Calculated properties

AgInSn (space group C2/m), +2% uniaxial strain along [001], other dimensions held by DFT (LDA) => electronic density of states near the Fermi level (within about 0.2 eV) 0.473 states/eV per atom